Simulation summary

- V-Be compound V2Be17 [R-3m, no. 166]: r²SCAN magnetic moment per atom 0.00 μB/atom
- ScFe6Ge6 (scandium iron germanide) [P6/mmm, no. 191]: r²SCAN magnetic moment per atom 0.00 μB/atom
- Ba2Cu5F14 [C2/c]: r²SCAN+U magnetic moment per atom 0.00 μB/atom
- Mg-Ta-Fe compound MgTa3Fe8 [P3m1, no. 156]: r²SCAN magnetic moment per atom 1.28 μB/atom
- Ba3MnRu2O9 (barium manganese ruthenium oxide) [P-3m1, no. 164]: r²SCAN+U magnetic moment per atom 0.00 μB/atom
- Fe-Pd-Ni compound Fe2PdNi [I4/mmm, no. 139], (100) facet, 3.6 Å film: GGA-PBEsol magnetic moment per atom 1.78 μB/atom
- Cs3Sr2US6 (cesium strontium uranium sulfide) [C2/m, no. 12]: r²SCAN+rVV10 magnetic moment per atom 0.08 μB/atom
- Sc-Co-In compound ScCoIn [Cmcm, no. 63]: r²SCAN magnetic moment per atom 0.40 μB/atom
- TaNiS5 (tantalum nickel sulfide) [Cmcm, no. 63]: r²SCAN+rVV10 magnetic moment per atom 0.00 μB/atom
- V2Cu3Pd3 [Fmmm]: WC magnetic moment per atom 0.66 μB/atom
- Fe-Ni-Pt compound Fe4Ni2Pt [Cmmm, no. 65]: r²SCAN magnetic moment per atom 1.93 μB/atom
- Na3CrV2S6 (sodium chromium vanadium sulfide) [C2/m, no. 12]: r²SCAN magnetic moment per atom 0.58 μB/atom
- Zr-Co compound Zr2Co [I4/mmm, no. 139]: r²SCAN magnetic moment per atom 0.49 μB/atom
- Y8Ni2S (yttrium nickel sulfide) [C2/m, no. 12]: r²SCAN magnetic moment per atom 0.00 μB/atom
- MnFeO(PO4) [Pnma, no. 62]: r²SCAN magnetic moment per atom 0.00 μB/atom
- Ba2B12H12 [Fm-3]: r²SCAN magnetic moment per atom 0.03 μB/atom